Simulation summary

1. Ba5MgAg2 (#140): r2SCAN asymmetry parameter of the electric field gradient at Mg 0.00
2. HfZr5Rh6 (#12): r2SCAN real relative permittivity (n² − k²) at 633 nm 1.8, imaginary part of the relative permittivity at 633 nm 23